Calculated properties

Crystal & Space group & Method & Remark & Result \\
\hline
YFeAl & Pnma & DFT-r2SCAN & - & M_tot 0.00 μB per formula unit \\
MnGaSe2I & P2/m, monoclinic & DFT-PBEsol & not the ground state & total magnetic moment per formula unit 4.58 μB \\
RbCr11O17 & R3m, rhombohedral & PBE+U & another spin order may be lower & total spin moment 33.00 μB per formula unit \\
LaNiZn & Pnma, orthorhombic & DFT-r2SCAN & - & total magnetization per formula unit 0.00 μB \\
Mo3CoP4 & Pm, monoclinic & r2SCAN+rVV10 & - & total spin moment 0.00 μB/formula unit \\
FePtO3 & Cmmm & DFT-PBEsol & another spin order may be lower & net moment 2.99 μB/formula unit \\
Th2GaSi3 & Imm2, orthorhombic & DFT-r2SCAN & - & total spin moment 0.00 μB per formula unit \\
Eu4Se3S & Pm-3m & DFT-PBE & another spin order may be lower & magnetic moment 28.00 μB/formula unit \\
In3Ga3TeSe5Cl6 & P-1, triclinic & DFT-HSE06 & - & net magnetic moment 0.00 μB per formula unit \\
Li2LuBO4 & I-42m, tetragonal & DFT-r2SCAN & - & net moment per formula unit 0.00 μB \\
CsKNaSb & F-43m, cubic & HSEsol & - & net magnetic moment 0.00 μB per formula unit \\
SrCoRuO5 & P21/c & DFT-r2SCAN & - & total magnetic moment 0.00 μB/formula unit \\